Q: What does r2SCAN meta-GGA give for NbVW14 (No. 65)?
A: The reflectivity (450 nm) is 52 %, the reflectivity (550 nm) is 55 %, the reflectivity (633 nm) is 58 % and the reflectivity (650 nm) is 58 %.

Task: estimate the r²SCAN+rVV10 result for Cs2NaVSe4 (P21/m).
Answer: average Bader volume per Cs atom 39.3 Å3, average Bader volume per Na atom 9.8 Å3, average Bader volume per V atom 10.8 Å3 and average Bader volume per Se atom 42.1 Å3